DFT results

Li8OS3 in I4/mmm by DFT (r2SCAN) → unit cell volume (Z = 2) 320.9 Å³
Mo2Ru2CP3 in P3m1 by DFT-PBE → unit cell volume 106.1 Å³, number of atoms in the cell 8